When La5AgZn4 (P4/mmm) is calculated with DFT-r2SCAN, the 5d-projected local density of states at the Fermi level per eV per lanthanum atom is 1.37, the 4f-projected local density of states at the Fermi level per eV per lanthanum atom is 0.13, the 4d-projected local density of states at the Fermi level per eV per silver atom is 0.072 and the 3d-projected local density of states at the Fermi level per eV per zinc atom is 0.019.

We ran ensemble Monte Carlo (on r2SCAN's valleys corrected by HSE06) on BeGeP2 (I-42d) and found that its v_drift (electrons, F = 20 kV/cm) is 0.71 10⁷ cm/s.

When K3SH (Pm-3m) is calculated with DFT-HSE06, the CBM effective mass is 0.50 m_0.

When the (10-11) surface of Sc3AlO6 (R-3) (ending in half a plane of Sc over O and ScO2, from the bulk band edges) is calculated with DFT-r2SCAN, the surface ionization potential is 6.66 eV.